Simulation summary

MACE-MPA-0 (machine-learned potential) predicts that rhombohedral Lu2AsBi in R-3m has a stiffness matrix element C44 of 52.09 GPa, a Poisson's ratio (Voigt–Reuss–Hill average) of 0.264, a v_L (polycrystal) of 3.380 km s⁻¹, a polycrystalline shear wave velocity of 1.914 km s⁻¹ and a Debye temperature derived from elastic moduli of 213.1 K. PBEsol gives triclinic CdZnAs2P2 in P1 an atomic volume of 21.1 Å^3/atom. r2SCAN gives a fluorine interstitial defect in cubic MoZn7 intermetallic in Fm-3m (remark: with one Zn atom pushed out of its site, with the framework broken) a binding energy (BE) of one additional F atom of 1.95 eV. HSE06 gives tetragonal hafnium molybdenum germanide HfMo5Ge2 in P-4m2 an electronic DOS in a window of about ±0.2 eV centered on the Fermi energy of 0.389 states/eV per atom.